Calculated properties

| Formula | Space group | Theory | Energy above hull (E$_{hull}$) [meV/atom] | Calculated density [g cm⁻³] | Spin-orbit-corrected formation energy per atom [eV/atom] |
|---|---|---|---|---|---|
| copper hafnium fluoride CuHfF$_{6}$ | #12 | r2SCAN+U | 37 | 4.75 | -3.223 |